formula; symmetry; method; result
Y2TiSnO7; Imma, no. 74; DFT (r2SCAN); "volume of the conventional unit cell (Z = 4) 538.1 Å³; volume per atom 12.23 Å³"
CuAu-ordered AlGaAs2; P-4m2; DFT (r2SCAN); cell volume V (4 atoms) 91.25 Å³
ordered Hf0.5Ti0.5O2; P-4m2, no. 115; SevenNet-0 (machine-learned potential); cell volume V (6 atoms) 64.02 Å³
Ba2MoSnAs4; Pnma, no. 62; DFT (r2SCAN); volume of the conventional unit cell (32 atoms) 1033 Å³
KSmSiSe4; P21, no. 4; r²SCAN+rVV10; "volume of the conventional unit cell 390.2 Å³; number of formula units Z 2"
AlB2-type TiB2; P6/mmm; DFT-LDA; "volume of the unit cell 24.55 Å³; number of formula units Z 1"
Li2SrBr4; C2/m; DFT (r2SCAN); "cell volume V 434.6 Å³; number of formula units Z 2"
BeO2; Pa-3; rMS-RPBEl; "unit cell volume 81.17 Å³; number of atoms in the cell 12; volume per atom 6.764 Å³"
Ga3AlP2N2; Cmm2, no. 35; DFT-LDA; "unit cell volume 242.5 Å³; number of formula units Z 2"
InMo3N5; Cmcm, no. 63; DFT (r2SCAN); "unit cell volume 804.2 Å³; number of atoms in the cell 72"
Ti2Ta2C3; R-3m; DFT (r2SCAN); "volume of the conventional unit cell (hexagonal axes, 21 atoms) 246.3 Å³; volume per atom 11.73 Å³"
(SF3)(BF4); P21/m; r²SCAN+rVV10; unit cell volume (Z = 2) 248.6 Å³
AlIn5PAs5; Pm, no. 6; DFT (r2SCAN); "conventional cell volume 323.6 Å³; number of atoms in the cell 12"
NaNCO; Cmcm, no. 63; rVV10; "unit cell volume 226.1 Å³; number of formula units Z 4; volume per atom 14.13 Å³"
MgCu2; Fd-3m, no. 227; revPBE+D3; "volume of the conventional unit cell 320.9 Å³; number of atoms in the cell 24"
LiY3Ga2; P-3m1; DFT (r2SCAN); "unit cell volume 279.0 Å³; number of formula units Z 2"
Sc3IrAl3Ge2; P-62m, no. 189; DFT (r2SCAN); unit-cell volume (9 atoms) 156.8 Å³
DyMgCoNi3; R3m; DFT (r2SCAN); "unit cell volume (hexagonal axes) 253.6 Å³; number of formula units Z 3"
KAgAlF6; C2, no. 5; hybrid DFT (HSE06); "unit cell volume 291.3 Å³; number of atoms in the cell 18; volume per atom 16.19 Å³"
Ga4PAs2Sb; Pmm2, no. 25; DFT (r2SCAN); "conventional cell volume 187.8 Å³; number of formula units Z 1; volume per atom 23.48 Å³"
In6GaP7; R3m, no. 160; SevenNet-0 (machine-learned potential); "unit-cell volume (hexagonal axes) 1076 Å³; number of formula units Z 3"
MoSSe; P-6m2, no. 187; PBE+D3(BJ); "unit cell volume 110.7 Å³; number of atoms in the cell 6"
MnRuCoSn; F-43m, no. 216; DFT (r2SCAN); "unit-cell volume 228.6 Å³; number of atoms in the cell 16"
CaRh2SiB; Cmcm, no. 63; DFT (r2SCAN); "cell volume 311.4 Å³; number of atoms in the cell 20"